Simulation summary

Within SCAN, zinc-blende magnesium selenide is found to have an average volume per atom of 26.0 Å³/atom.
Within r²SCAN, trigonal LaCd2Ge2 [P-3m1] is found to have an average volume per atom of 25.0 Å³/atom.